Calculated properties

| Crystal | Symmetry | measured | Functional | Cv (T = 50 K) [J/(mol K)] | Cv (T = 100 K) [J/(mol K)] | Cv (T = 200 K) [J/(mol K)] | Cv (T = 298 K) [J/(mol K)] | Cv (T = 600 K) [J/(mol K)] | Cv (T = 1000 K) [J/(mol K)] |
|---|---|---|---|---|---|---|---|---|---|
| NiPd$_{2}$Te$_{2}$ | Ibam, No. 72 | - | r²SCAN | 55.0 | 95.0 | 115.5 | 120.5 | 123.5 | 124.5 |
| Bi$_{2}$Sn$_{2}$Te$_{5}$ | P$\bar{3}$m1, No. 164 | - | r²SCAN+rVV10 | 139.5 | 195.3 | 216.9 | 220.5 | 223.2 | 224.1 |
| Ba$_{2}$Ni(BO$_{3}$)$_{2}$ | C2/m, No. 12 | - | r²SCAN+U | 40 | 96 | 158 | 191 | 240 | 260 |
| Fe$_{3}$PtN | Pm$\bar{3}$m, No. 221 | - | r²SCAN | 31.5 | 66.0 | 95.0 | 107.5 | 119.5 | 122.5 |
| Ta$_{4}$Ni$_{2}$N | Fd$\bar{3}$m, No. 227 | - | r²SCAN | 40.6 | 98.0 | 139.3 | 154.7 | 168.7 | 172.2 |
| scandium formate (Sc(HCO2)3) | R$\bar{3}$c, No. 167 | - | r²SCAN+rVV10 | 43 | 91 | 144 | 174 | 234 | 274 |
| NiCoMnF$_{6}$ | P4$_{2}$nm, No. 102 | - | r²SCAN+U | 31.5 | 90.9 | 163.8 | 191.7 | 215.1 | 221.4 |
| BaP | Pbca | - | r²SCAN+rVV10 | 20.2 | 35.0 | 44.4 | 47.0 | 49.2 | 49.6 |
| LaCoTeO6 | P312 | - | r²SCAN+U | 24.3 | 61.2 | 124.2 | 162.9 | 205.2 | 216.9 |
| Nd2SiO4Se | Pbcm | - | r²SCAN | 34.4 | 76.0 | 125.6 | 151.2 | 182.4 | 192.8 |
| rhodonite (manganese metasilicate) (MnSiO3) | - | heat capacity = 86.63 J/(mol K) (pyroxmangite, 298 K) | r²SCAN+U | 12.5 | 35.5 | 67.0 | 85.0 | 110.0 | 118.5 |
| Mg2Al17 | R-3m | - | r²SCAN | 101 | 253 | 388 | 431 | 462 | 469 |
| CrB2 | P63/mmc | CrB2 (P6/mmm): heat capacity = 52.5 J/(mol K) | r²SCAN | 0.9 | 8.4 | 28.8 | 44.1 | 63.9 | 70.5 |
| NaPrTiO4 | P4/nmm | - | r²SCAN | 27.3 | 67.9 | 116.9 | 140.0 | 163.8 | 170.1 |
| KCuTe | P63/mmc | - | r²SCAN+rVV10 | 34.8 | 58.8 | 70.2 | 72.6 | 74.4 | 74.7 |
| LiVPO$_{4}$ | Cmcm, No. 63 | - | r²SCAN+U | 9.1 | 38.5 | 86.8 | 115.5 | 152.6 | 165.9 |
| HoMoO₄Cl | C2/m, No. 12 | - | r²SCAN | 34.3 | 77.0 | 118.3 | 137.2 | 161.0 | 169.4 |
| sodium manganese silicate (Na2MnSiO4) | Pc, No. 7 | - | r²SCAN+U | 24.8 | 67.2 | 120.8 | 148.8 | 181.6 | 192.8 |
| YIn(BO$_{3}$)$_{2}$ | R$\bar{3}$, No. 148 | - | r²SCAN | 22 | 66 | 125 | 160 | 212 | 234 |
| Y2WO6 | P212121 | - | r²SCAN | 27.0 | 72.0 | 136.8 | 171.0 | 207.9 | 217.8 |
| BaZrSi3O9 | P-6c2 | - | r²SCAN | 41 | 97 | 179 | 231 | 305 | 330 |
| cherepanovite (rhodium monoarsenide) (RhAs) | - | - | r²SCAN | 13.8 | 32.4 | 44.2 | 47.2 | 49.2 | 49.6 |
| YCuSeS | P3m1 | - | r²SCAN | 31.6 | 64.8 | 87.6 | 94.0 | 98.4 | 99.2 |
| Nd$_{2}$Pt$_{2}$O$_{7}$ | Fd$\bar{3}$m, No. 227 | - | r²SCAN | 35 | 87 | 165 | 210 | 254 | 267 |